First-principles data

compound & space group & functional & result \\
\hline
MoRh$_2$ & Immm & DFT (PBEsol) & minimum optical phonon frequency ω$_{min}$ at the Γ point (imaginary modes negative) 142.8 cm-1 \\
HgSnS & P2$_1$/m & r²SCAN+rVV10 & single-crystal elastic constant C46 1.0 GPa \\
Sc$_4$MnGe$_8$ & Pmm2 & r2SCAN meta-GGA & first-neighbor distance r(Mn–Ge) 2.40 angstrom; smallest germanium–germanium separation d$_{min}$ 2.53 angstrom; first-neighbor distance r(Sc–Ge) 2.77 angstrom \\
RuSi (ruthenium monosilicide) & Immm & DFT (PBEsol) & average volume per atom 13.2 Å3/atom \\